MoPdAu in #107; DFT (r2SCAN); energy above hull 113 meV/atom; cohesive energy 4.35 eV/atom; states at Fermi level 0.66 per eV per atom; unenhanced Sommerfeld coefficient 4.68 mJ/(mol K²); density 14.02 g/cm³; formation energy with spin-orbit coupling 0.024 eV/atom
MgNiRuSn in F-43m; DFT (r2SCAN); energy above hull 44 meV/atom; cohesive energy 4.17 eV/atom; states at Fermi level 0.47 per eV per atom; unenhanced Sommerfeld coefficient 4.40 mJ/(mol K²); density 8.43 g/cm³; formation energy with spin-orbit coupling -0.185 eV/atom
Y5Ni2Pd in I4/mcm; DFT (r2SCAN); energy above hull 29 meV/atom; cohesive energy 4.65 eV/atom; states at Fermi level 0.90 per eV per atom; unenhanced Sommerfeld coefficient 17.04 mJ/(mol K²); density 5.96 g/cm³
Sr2Pt in P-62m; DFT (r2SCAN); energy above hull 50 meV/atom; cohesive energy 3.75 eV/atom; states at Fermi level 0.19 per eV per atom; unenhanced Sommerfeld coefficient 1.32 mJ/(mol K²); density 6.64 g/cm³; formation energy with spin-orbit coupling -0.627 eV/atom
BaCa2Zn3 in P4/mmm; DFT (r2SCAN); energy above hull 53 meV/atom; cohesive energy 1.96 eV/atom; states at Fermi level 0.71 per eV per atom; unenhanced Sommerfeld coefficient 10.02 mJ/(mol K²); density 4.22 g/cm³
ScZrAl2 in Amm2; DFT (r2SCAN); energy above hull 52 meV/atom; cohesive energy 4.68 eV/atom; states at Fermi level 0.71 per eV per atom; unenhanced Sommerfeld coefficient 6.72 mJ/(mol K²); density 3.99 g/cm³
Ti2CuSi4 in #63; DFT (r2SCAN); energy above hull 0.0 meV/atom; cohesive energy 5.05 eV/atom; states at Fermi level 0.31 per eV per atom; unenhanced Sommerfeld coefficient 5.11 mJ/(mol K²); density 4.65 g/cm³
Ce8CN3Cl4 in #166; DFT (r2SCAN); energy above hull 0.0 meV/atom; cohesive energy 5.36 eV/atom; states at Fermi level 0.72 per eV per atom; unenhanced Sommerfeld coefficient 27.2 mJ/(mol K²); density 6.54 g/cm³
MgIr2O6 in #150; DFT (r2SCAN); energy above hull 90 meV/atom; cohesive energy 4.93 eV/atom; states at Fermi level 0.47 per eV per atom; unenhanced Sommerfeld coefficient 9.90 mJ/(mol K²); density 9.14 g/cm³; formation energy with spin-orbit coupling -1.287 eV/atom
cobalt(III) sulfide (Co2S3) in #163; DFT (r2SCAN); energy above hull 56 meV/atom; cohesive energy 4.12 eV/atom; states at Fermi level 0.31 per eV per atom; unenhanced Sommerfeld coefficient 3.60 mJ/(mol K²); density 4.79 g/cm³ [observed: Co2S3 (cubic): density = 4.8 g/cm³ (298 K)]
Ca3CoIn3Sn2 in #189; DFT (r2SCAN); energy above hull 121 meV/atom; cohesive energy 3.18 eV/atom; states at Fermi level 0.24 per eV per atom; unenhanced Sommerfeld coefficient 5.04 mJ/(mol K²); density 5.68 g/cm³; formation energy with spin-orbit coupling -0.437 eV/atom
Sc6Ir5 in #71; DFT (r2SCAN); energy above hull 7 meV/atom; cohesive energy 6.48 eV/atom; states at Fermi level 0.44 per eV per atom; unenhanced Sommerfeld coefficient 11.4 mJ/(mol K²); density 10.41 g/cm³; formation energy with spin-orbit coupling -1.024 eV/atom
ThRhGa in #189; DFT (r2SCAN); energy above hull 0.0 meV/atom; cohesive energy 5.69 eV/atom; states at Fermi level 0.59 per eV per atom; unenhanced Sommerfeld coefficient 4.17 mJ/(mol K²); density 11.02 g/cm³; formation energy with spin-orbit coupling -0.966 eV/atom
SrAlSi2 in #164; DFT (r2SCAN); energy above hull 14 meV/atom; cohesive energy 4.05 eV/atom; states at Fermi level 0.16 per eV per atom; unenhanced Sommerfeld coefficient 1.56 mJ/(mol K²); density 3.10 g/cm³
PdAuZn2 in P4/mmm; DFT (r2SCAN); energy above hull 6 meV/atom; cohesive energy 3.02 eV/atom; states at Fermi level 0.32 per eV per atom; unenhanced Sommerfeld coefficient 3.00 mJ/(mol K²); density 12.21 g/cm³; formation energy with spin-orbit coupling -0.413 eV/atom
ZrTeSe in #12; r²SCAN+rVV10; energy above hull 3 meV/atom; cohesive energy 5.04 eV/atom; states at Fermi level 0.04 per eV per atom; unenhanced Sommerfeld coefficient 0.27 mJ/(mol K²); density 5.77 g/cm³; formation energy with spin-orbit coupling -1.307 eV/atom
La3IrBiO in #11; r²SCAN+rVV10; energy above hull 83 meV/atom; cohesive energy 5.97 eV/atom; states at Fermi level 0.61 per eV per atom; unenhanced Sommerfeld coefficient 8.64 mJ/(mol K²); density 7.88 g/cm³; formation energy with spin-orbit coupling -1.671 eV/atom
ScNiAl in #189; DFT (r2SCAN); energy above hull 10 meV/atom; cohesive energy 4.73 eV/atom; states at Fermi level 0.78 per eV per atom; unenhanced Sommerfeld coefficient 5.49 mJ/(mol K²); density 4.60 g/cm³
YPd2Ag in #123; DFT (r2SCAN); energy above hull 34 meV/atom; cohesive energy 4.48 eV/atom; states at Fermi level 0.45 per eV per atom; unenhanced Sommerfeld coefficient 4.20 mJ/(mol K²); density 9.50 g/cm³
Cu4Au3Al in #123; DFT (r2SCAN); energy above hull 30 meV/atom; cohesive energy 3.80 eV/atom; states at Fermi level 0.27 per eV per atom; unenhanced Sommerfeld coefficient 5.20 mJ/(mol K²); density 12.86 g/cm³; formation energy with spin-orbit coupling -0.131 eV/atom
SrPd2GaSn in #129; DFT (r2SCAN); energy above hull 38 meV/atom; cohesive energy 3.96 eV/atom; states at Fermi level 0.54 per eV per atom; unenhanced Sommerfeld coefficient 6.35 mJ/(mol K²); density 7.47 g/cm³; formation energy with spin-orbit coupling -0.733 eV/atom
Ti6SnBi in #200; DFT (r2SCAN); energy above hull 3 meV/atom; cohesive energy 4.47 eV/atom; states at Fermi level 0.97 per eV per atom; unenhanced Sommerfeld coefficient 18.24 mJ/(mol K²); density 6.89 g/cm³; formation energy with spin-orbit coupling -0.246 eV/atom
Zr6MoBi2 in #189; DFT (r2SCAN); energy above hull 14 meV/atom; cohesive energy 5.22 eV/atom; states at Fermi level 0.59 per eV per atom; unenhanced Sommerfeld coefficient 12.51 mJ/(mol K²); density 8.57 g/cm³; formation energy with spin-orbit coupling -0.271 eV/atom
Cs2PaNpSe6 in Fm-3m; r²SCAN+rVV10; energy above hull 46 meV/atom; cohesive energy 4.47 eV/atom; states at Fermi level 0.63 per eV per atom; unenhanced Sommerfeld coefficient 14.8 mJ/(mol K²); density 6.02 g/cm³; formation energy with spin-orbit coupling -1.525 eV/atom
CaY4In5 in #123; DFT (r2SCAN); energy above hull 17 meV/atom; cohesive energy 3.65 eV/atom; states at Fermi level 0.55 per eV per atom; unenhanced Sommerfeld coefficient 13.0 mJ/(mol K²); density 6.00 g/cm³
LaPt2Al in #62; DFT (r2SCAN); energy above hull 0.0 meV/atom; cohesive energy 5.95 eV/atom; states at Fermi level 0.57 per eV per atom; unenhanced Sommerfeld coefficient 5.36 mJ/(mol K²); density 11.11 g/cm³; formation energy with spin-orbit coupling -1.195 eV/atom
Ba5Au2Zn in #140; DFT (r2SCAN); energy above hull 27 meV/atom; cohesive energy 2.75 eV/atom; states at Fermi level 0.81 per eV per atom; unenhanced Sommerfeld coefficient 15.28 mJ/(mol K²); density 5.98 g/cm³; formation energy with spin-orbit coupling -0.445 eV/atom
Ca3Mg8Zn3 in #71; DFT (r2SCAN); energy above hull 103 meV/atom; cohesive energy 1.79 eV/atom; states at Fermi level 0.54 per eV per atom; unenhanced Sommerfeld coefficient 17.9 mJ/(mol K²); density 2.50 g/cm³
La6In2Ge in #189; DFT (r2SCAN); energy above hull 11 meV/atom; cohesive energy 4.16 eV/atom; states at Fermi level 0.73 per eV per atom; unenhanced Sommerfeld coefficient 15.39 mJ/(mol K²); density 6.29 g/cm³
CaYPdZn in #38; DFT (r2SCAN); energy above hull 48 meV/atom; cohesive energy 3.50 eV/atom; states at Fermi level 0.65 per eV per atom; unenhanced Sommerfeld coefficient 6.12 mJ/(mol K²); density 5.28 g/cm³
YZrCu6 in #25; DFT (r2SCAN); energy above hull 70 meV/atom; cohesive energy 4.28 eV/atom; states at Fermi level 0.63 per eV per atom; unenhanced Sommerfeld coefficient 11.84 mJ/(mol K²); density 7.66 g/cm³
HfTi2Rh in #123; DFT (r2SCAN); energy above hull 85 meV/atom; cohesive energy 5.71 eV/atom; states at Fermi level 1.11 per eV per atom; unenhanced Sommerfeld coefficient 10.44 mJ/(mol K²); density 9.22 g/cm³; formation energy with spin-orbit coupling -0.425 eV/atom